HgPbO3 (R-3, #148) was studied in HSE, where its theoretical band gap equals 0.07 eV. PuK2CsI6 (R3, #146) was studied in r²SCAN+rVV10 shifted to the HSE06 gap, where its refractive index at long wavelengths equals 1.72, its electronic permittivity equals 2.97, its refractive index at 589 nm equals 1.76, its birefringence at long wavelengths equals 0.011, its birefringence at 589 nm equals 0.014 and its Abbe number equals 29. the Pt3RhV2(110) surface (Pmm2, #25) (8.7 Å film) was studied in GGA-PBEsol, where its density of states within about 0.2 eV of the Fermi level equals 1.109 states/eV per atom. Zn7Co5Ca (Imm2, #44) was studied in r²SCAN, where its mean Bader basin volume (Ca) equals 12.5 Å³, its mean Bader basin volume (Co) equals 13.5 Å³ and its mean Bader basin volume (Zn) equals 14.3 Å³. ZnAgF4 (P42/m, #84) was studied in r²SCAN, where its density equals 5.13 g/cm³, its energy above competing phases equals 49 meV/atom and its cohesive energy equals 3.22 eV/atom. Within r²SCAN, Ir2DySi2 (I4/mmm, #139) is found to have an electrons per atom (filled shells, Dy 5d) of 2.2, a band centre from the Fermi level (filled shells, Dy 5d) of -3.32 eV, an electrons per atom (filled shells, Ir 5d) of 8.1, a band centre from the Fermi level (filled shells, Ir 5d) of -3.87 eV, an electrons per atom (filled shells, Si 3p) of 2.8 and a band centre from the Fermi level (filled shells, Si 3p) of -4.71 eV. Sr2ZnSbP (P21/m) was studied in r²SCAN+rVV10, where its bulk modulus equals 39 GPa. Ga2(HPO3)3·4H2O (P21, #4) was studied in r²SCAN, where its shear modulus equals 18.4 GPa, its Young's modulus equals 45.7 GPa, its Poisson ratio equals 0.24, its density equals 2.57 g/cm³, its hydrostatic bulk modulus equals 26.3 GPa and its universal anisotropy index equals 2.8. Ag2ScSb (P4/mmm, #123) was studied in r²SCAN, where its nearest neighbours (Ag–Ag) equals 2.90 Å and its nearest neighbours (Sc–Sb) equals 2.90 Å. the Ir3Mo(10-11) surface (P63/mmc, #194) (top layer MoIr, then 2 Ir) was studied in r²SCAN, where its work function equals 4.61 eV. Within r²SCAN + SOC, n-type carriers in ZrHfCa2N4 (P2/m, #10) (remark: The undoped crystal's own electrons and holes change the coefficient by 10 μV/K or more up to 10¹⁸ per cm³ at 900 K, and the second set's often at heavier doping and lower temperature too. Those values hang on the gap, and on giving electrons and holes the same relaxation time. r2SCAN usually makes a gap too narrow. HSE06 gives these bands a gap of 1.37 eV) is found to have a highest power factor over relaxation time (300 K) of 10 ×10¹⁰ W/(m K² s), a highest power factor over relaxation time (600 K) of 28 ×10¹⁰ W/(m K² s) and a highest power factor over relaxation time (900 K) of 50 ×10¹⁰ W/(m K² s). Within r²SCAN, Bi3NaO4I2 (Amm2, #38) is found to have an electron mass (along b) of 0.40 m_e, an electron mass (along a) of 0.48 m_e and an electron mass (along c) of 1.8 m_e.